DFT results

Task: estimate the r2SCAN+rVV10 result for C₁₅H₁₀BrFO₃S (P-1).
Answer: shortest C–H bond length 1.08 Å, shortest C–F bond length 1.34 Å, shortest C–O bond length 1.36 Å, NN C–C separation 1.37 Å, shortest O–S bond length 1.44 Å and shortest C–Br bond length 1.90 Å

Task: estimate the r2SCAN result for Ta₂V₄C₃P₃ (C2/c).
Answer: shortest V–C bond length 2.07 Å, shortest Ta–C bond length 2.14 Å and shortest V–P bond length 2.44 Å

Q: What does r2SCAN give for Ca₃Ga₂Si₂ (Immm)?
A: The NN Ga–Ga separation is 2.41 Å, the shortest Ga–Si bond length is 2.44 Å and the shortest Ca–Ga bond length is 3.11 Å.

Task: estimate the r2SCAN result for CsCl-type GdAg.
Answer: shortest Gd–Ag bond length 3.17 Å

Q: What does r2SCAN give for Sc₃Si (Pnma)?
A: The shortest Sc–Si bond length is 2.73 Å.

Q: What does r2SCAN give for Hf₅ZrRu₄ (P4/mmm)?
A: The shortest Hf–Ru bond length is 2.79 Å and the shortest Hf–Zr bond length is 3.12 Å.

Task: estimate the r2SCAN result for Ti₅Si₂As₂ (Cmce).
Answer: NN Si–Si separation 2.41 Å, shortest Ti–As bond length 2.59 Å and shortest Ti–Si bond length 2.59 Å

Q: What does r2SCAN give for La₈Y₆Mg (R-3)?
A: The shortest Y–Mg bond length is 3.60 Å and the shortest La–Y bond length is 3.64 Å.

Task: estimate the r2SCAN+rVV10 result for cinnabar-type mercury(II) selenide.
Answer: shortest Hg–Se bond length 2.52 Å

Task: estimate the r2SCAN result for MgCo₄In (F-43m).
Answer: NN Co–Co separation 2.43 Å, shortest Co–In bond length 2.86 Å and shortest Mg–Co bond length 2.86 Å

Task: estimate the r2SCAN result for Rb₂LiAsO₄ (Cmc2₁).
Answer: shortest As–O bond length 1.69 Å, shortest Li–O bond length 1.88 Å and shortest Rb–O bond length 2.84 Å

Task: estimate the r2SCAN result for Ti3Au4Zn2 (C2/m).
Answer: shortest Au–Zn bond length 2.74 Å and shortest Ti–Au bond length 2.74 Å

Q: What does r2SCAN give for CsTbP₄O₁₂ (P2₁)?
A: The shortest P–O bond length is 1.47 Å, the shortest Tb–O bond length is 2.30 Å and the shortest Cs–O bond length is 2.99 Å.

Task: estimate the r2SCAN+rVV10 result for Ba₇BiSb₂O₂ (I4/mmm).
Answer: shortest Ba–O bond length 2.67 Å, shortest Ba–Sb bond length 3.47 Å and shortest Ba–Bi bond length 3.77 Å

Q: What does r2SCAN give for Sc₄CSe₂ (Cmmm)?
A: The shortest Sc–C bond length is 2.25 Å and the shortest Sc–Se bond length is 2.65 Å.

Q: What does r2SCAN give for TiTa5Mo4 (P4/mmm)?
A: The shortest Ta–Mo bond length is 2.74 Å and the shortest Ti–Ta bond length is 2.87 Å.